Formula  Symmetry  Theory  Density of H s states at the Fermi level [per eV per atom of any kind]
Li3NiH6  R-3m  r2SCAN  0.080